Calculated properties

PBE+D3 run on half-Heusler ErPdSb finished: conventional cell volume = 272.0 Å³, number of atoms in the cell = 12
PET-MAD-S 1.6 (machine-learned potential) run on In8SeS7 [Cm] finished: conventional cell volume = 802.2 Å³, number of atoms in the cell = 32, volume per atom = 25.07 Å³
r2SCAN meta-GGA run on iridium boride Ir2B [P6_3/mmc, hexagonal] finished: conventional cell volume = 71.01 Å³, number of formula units Z = 2
r2SCAN meta-GGA run on CoNi3 [P63/mmc] finished: conventional cell volume = 84.77 Å³, number of atoms in the cell = 8